Within AFQMC on cohesion (with the RPA's size correction), MgZr(BO3)2 in P312, trigonal is found to have an atomisation energy per atom calculated with AFQMC of 6.67 eV atom⁻¹ and a fraction of the cohesive energy due to electron correlation of 28 %.